Calculated properties

Crystal	Space group	Case	Theory	Remark	Result	measured
orthorhombic Dy2Ni3Ga5	Ibam, no. 72	-	DFT (r2SCAN)	4f moments left out; the magnetic order is undecided	total magnetic moment per atom 0.00 μ_B/atom	-
monoclinic RaSr2Mn2Si4O14	C2, no. 5	-	r2SCAN+U	-	∂E_g/∂p 15.4 meV/GPa; theoretical volume deformation potential of the band gap a_V -1.60 eV; theoretical V(∂E_g^dir/∂V) -1.19 eV; volume dependence of the magnetic moment, ∂ln m/∂ln V 0.11; incompressibility K 104 GPa	-
monoclinic SrYb(CN2)Br2	Cm, no. 8	-	DFT (r2SCAN)	-	minimum C–N interatomic distance 1.23 angstrom; minimum Yb–N interatomic distance 2.48 angstrom; minimum Sr–N interatomic distance 2.60 angstrom; minimum Yb–Br interatomic distance 3.02 angstrom; minimum Sr–Br interatomic distance 3.08 angstrom	-
Zr6GaP2	P-62m	+1.5% biaxial strain in the (0001) plane	r2SCAN+D3(BJ)-ATM+SOC	-	volume 19.5 Å³ per atom	-
β-MoGe2	I4/mmm	+0.8% uniaxial strain along [110]	DFT (r2SCAN)	-	cell length a 3.332 angstrom; cell parameter along the c axis 8.179 angstrom; mass density 8.821 g cm⁻³; average nearest-neighbor distance 2.661 angstrom; d_min(Mo–first shell) 2.693 angstrom; d_max from Mo to its first coordination shell 2.767 angstrom	unstrained MoGe2 (β, I4/mmm): a = 3.313, c = 8.195 Å (X-ray diffraction); unstrained MoGe2 (β, MoSi2 type, I4/mmm): density = 8.91 g/cm³ (calculated from X-ray cell)
rhombohedral AgRhSe2	R-3m, no. 166	-	DFT (PBEsol)	-	lowest zone-centre optic mode frequency (negative when imaginary) 53.68 cm⁻¹	-
CuFe5(PO4)6	R3	-	r2SCAN+U	-	formation energy from the elements -2.06 eV atom⁻¹	-
BaHf(PO4)2	P-3m1	O vacancy	hybrid DFT (HSE06)	further charges may be stable; The perfect crystal gains by a distortion that a defect or a carrier set off in another calculation, so it is probably unstable at 0 K, and these numbers are for the undistorted form; From another starting structure this defect rearranged the whole cell, so a lower form exists, its energies are upper limits, and its levels may be wrong	(2+/+) level relative to the valence band maximum 2.21 eV; (2+/+) level's depth below the conduction band minimum 4.05 eV; (+/0) level relative to the valence band maximum 2.73 eV; (+/0) level's depth below the conduction band minimum 3.53 eV	-
tetragonal Sr2BiNbO6	P4mm, no. 99	-	DFT (r2SCAN)	-	V_zz at the Sr nucleus 5.53 ×10²¹ V/m²; asymmetry parameter of the electric field gradient at Sr 0.20; magnitude of the Sr quadrupole coupling constant 40.8 MHz; highest-frequency Sr NQR line 6.77 MHz; V_zz at the Bi nucleus -35.0 ×10²¹ V/m²; asymmetry parameter of the electric field gradient at Bi 0.00	-
orthorhombic Y2NiAuAl4	Amm2, no. 38	-	DFT (r2SCAN)	metallic, and in good metals electrons carry most of the heat	B/G 1.60; P-wave velocity V_P 5.43 km/s; transverse sound velocity 3.17 km/s; Debye velocity 3.52 km/s; T_Debye 395 K; κ_min 0.93 W/m·K	-
tetragonal TlPb2Ta3O10	P4/mmm, no. 123	-	DFT (r2SCAN)	-	DOS effective mass m_d* of the conduction band 0.89 m0; effective conduction band density of states (300 K) 2.1e+19 cm^-3; spacing of the two lowest CBs 0.20 eV; effective mass of a hole (m*_h) 0.72 m0; m*_DOS,h 1.3 m0; effective density of states for holes at room temperature 3.5e+19 cm^-3	-
monoclinic Li2CoCl4	P2/m, no. 10	-	r2SCAN+U	-	r.m.s. amplitude of vibration of lithium parallel to the a axis at 298 K 0.175 angstrom; rms displacement of Li along the b axis at 298 K 0.160 angstrom; √⟨u_c²⟩ of Li at 298 K 0.175 angstrom; r.m.s. amplitude of vibration of cobalt parallel to the a axis at 298 K 0.122 angstrom; rms displacement of Co along the b axis at 298 K 0.100 angstrom; √⟨u_c²⟩ of Co at 298 K 0.114 angstrom	-
C7H8BiBr3Te	P21/c	-	r2SCAN + spin-orbit coupling	-	magnitude of the valence-band spin splitting 0.00 meV; α (VB spin splitting) 0.00 eV Å; spin splitting of the conduction band 0.00 meV; k-linear conduction-band spin-splitting coefficient 0.00 eV Å	-
LaPdSn3	I4mm	-	DFT (r2SCAN)	-	lanthanum 5d density of states at the Fermi energy per eV per lanthanum atom 0.26; lanthanum 4f density of states at the Fermi energy per eV per lanthanum atom 0.12; palladium 4d density of states at the Fermi energy per eV per palladium atom 0.096; tin 5s density of states at the Fermi energy per eV per tin atom 0.043; tin 5p density of states at the Fermi energy per eV per tin atom 0.18	-
monoclinic Ba3ZnIrO6	C2/c, no. 15	-	DFT (r2SCAN)	-	on-site magnetic moment m_Ir 0.47 μ_B	-
orthorhombic In4IBr3	Cmmm, no. 65	-	r2SCAN+rVV10	-	DOS effective mass m_d* of the conduction band 0.37 m0; effective conduction band density of states (300 K) 5.6e+18 cm^-3; spacing of the two lowest CBs 0.23 eV; effective mass of a hole (m*_h) 0.26 m0; m*_DOS,h 0.39 m0; effective density of states for holes at room temperature 6e+18 cm^-3	-